compound, symmetry, method, remark, total magnetic moment [μB/formula unit]
Ca3Cr2O7, I4/mmm, PBEsol+SOC, not the ground state, 3.91
Rb4MnO3, P-1, r2SCAN, -, 0.00
Gd2NiO4, I4/mmm, r²SCAN+U, -, 0.00
MoFe2Pt3, P4/mmm, PBEsol+SOC, other calculations of this phase find no net moment, 6.49
CuGa5O8, F-43m, r2SCAN, -, 0.00
Ba3Cr2S6, R-3c, r2SCAN, -, 0.00
FePt2Ni, Pmmm, r2SCAN, -, 4.77
tetragonal Mn3Ge, I4/mmm, N12, not the ground state, 4.60
SrEu2Al6Ge6, P-31m, PBEsol, another spin order may be lower, 13.73
KGdPd6O8, Pm-3, r2SCAN, the magnetic order is undecided, 6.98
Pd2Ni, P-3m1, PBEsol, other calculations of this phase find no net moment, 1.52
TiGeVO6, P42nm, r²SCAN+U, -, 0.00
monoclinic perovskite bismuth manganite, C2/c, r²SCAN+U+rVV10, -, 4.0
MoAl12, Im-3, r2SCAN, -, 0.00
Be8Cd8Si16As31P, P1, r²SCANh, -, 0.00
Nb4V2CN, P-3m1, r2SCAN, another spin order may be lower, 3.85
CePuN2, R-3m, r2SCAN, -, 0.00
NaBi(BO3)2, Pa-3, r2SCAN, -, 0.00
Ti4VGa3, I4/mcm, r2SCAN, -, 2.38
CrAs3Se6S2, C2/m, mBEEF, another spin order may be lower, 1.93
ReBe4Cd3Sn8P16, I-4, r2SCAN, -, 0.00
FeRuRhGe, F-43m, vdW-DF2, -, 4.31
Bi2In2Se3, R-3m, r²SCAN+rVV10, -, 0.00
InTiTe2, P4/mmm, r2SCAN, another spin order may be lower, 2.04
CrTa2F12, P-1, r²SCAN+U+rVV10, -, 4.00
Ga2Cr7Te16, R-3m, r²SCAN+D4, -, 0.00
Nb3AlN, Cmcm, r2SCAN, -, 0.00
LaFeNi4, P-6m2, r2SCAN, -, 4.10
La2NTeF, Cmme, r²SCANh, -, 0.00
CaGeO3 (calcium metagermanate), R-3, r2SCAN, -, 0.00
Tb2SBr2, R-3m, r²SCAN+D4, 4f moments left out, 0.00
Mg2TiAu3, P4/mmm, PBEsol, other calculations of this phase find no net moment, 0.79